Computed values

Pt2CuZn (space group Pmm2); r²SCAN; volume of the unit cell 55.94 Å³; number of atoms in the cell 4; volume per atom 13.99 Å³
Ni3Pd5Cu4 (space group P4/mmm); PBEsol; unit cell volume (12 atoms) 150.2 Å³
B3N2As (space group P3m1); PBEsol; cell volume (6 atoms) 48.78 Å³; volume per atom 8.130 Å³
FeSc2RuTe6 (space group Pm); r²SCAN+rVV10; volume of the unit cell 2056 Å³; number of formula units Z 8
Hf4ZrC2N3 (space group C2/m); PET-OMAD-S (machine-learned potential); unit-cell volume 236.3 Å³; number of formula units Z 2; volume per atom 11.81 Å³
MgCr2O4 (space group Cmc2_1); PBE; cell volume V 267.5 Å³; number of atoms in the cell 28; volume per atom 9.554 Å³
GaAl5 (space group P-3m1); r²SCAN; unit-cell volume 96.60 Å³; number of formula units Z 1; volume per atom 16.10 Å³
RbO3Cl (space group R3m); SevenNet-l3i5 (machine-learned potential) (remark: doubtful: it relaxed to a cell whose proportions differ from the given one's by over 8%); unit cell volume (hexagonal axes) 289.3 Å³; number of atoms in the cell 15; volume per atom 19.29 Å³
PbSnS2 (space group R-3m); SevenNet-l3i5 (machine-learned potential); volume of the unit cell (hexagonal axes) 312.1 Å³; number of formula units Z 3
Fe2Pd3Cu (space group P4/mmm); r²SCAN; unit cell volume 81.44 Å³; number of atoms in the cell 6
LuNiGa5 (space group P4/mmm); r²SCAN+SOC; unit cell volume 115.8 Å³; number of formula units Z 1
CsNiO2 (space group I-42d); PBE+U; volume of the unit cell (16 atoms) 292.3 Å³